We ran DFT-r2SCAN on Ca2Ni3GaAs4 (P-4m2) and found that its unsigned quadrupole coupling constant (QCC) of Ga is 10.6 MHz and its highest pure quadrupole resonance frequency of gallium is 5.32 MHz. We ran r²SCAN+rVV10 on LaBiO2S (I4mm) (remark: with spin-orbit coupling) and found that its E_compound − E_competing phases is 88 meV/atom. When BaMn2O(PO4)2 (C2) is calculated with r²SCAN+U, the phonon contribution to the Helmholtz free energy (T = 50 K) is 84 meV/atom, the phonon contribution to the Helmholtz free energy (T = 100 K) is 82 meV/atom, the phonon contribution to the Helmholtz free energy (T = 200 K) is 73 meV/atom, the phonon contribution to the Helmholtz free energy (T = 298 K) is 58 meV/atom, the phonon contribution to the Helmholtz free energy (T = 600 K) is -22 meV/atom and the phonon contribution to the Helmholtz free energy (T = 1000 K) is -181 meV/atom. We ran DD-RSH-CAM on MgCd6SeTe6 (R3m) and found that its calculated largest energy gap near the Fermi level is 1.697 eV and its calculated HOMO-LUMO gap is 1.697 eV.